Simulation summary

formula, space group, functional, result
titanium monosilicide, Cmmm, PBEsol, volume of the unit cell 56.72 Å³; number of atoms in the cell 4
perovskite KMgF3, Pm-3m, LDA, volume of the conventional unit cell (Z = 1) 59.74 Å³
MoNbCo6, P4/mmm, PET-OMat-S (machine-learned potential), volume of the conventional unit cell (8 atoms) 94.31 Å³; volume per atom 11.79 Å³
Na3AgCl3Br, Pm-3m, OFR2, unit cell volume 174.0 Å³; number of atoms in the cell 8
intermetallic RhIn3, P42/mnm, r2SCAN, unit-cell volume (16 atoms) 356.2 Å³; volume per atom 22.26 Å³
GaAlTeO6, P312, PBE, cell volume V 93.42 Å³; number of atoms in the cell 9; volume per atom 10.38 Å³
AgZnGaTe3 (silver zinc gallium telluride), Cm, r2SCAN, unit cell volume (Z = 2) 360.2 Å³; volume per atom 30.02 Å³
intermetallic Mg3PtPd2, P4/mmm, BEEF-vdW, conventional cell volume (Z = 1) 98.32 Å³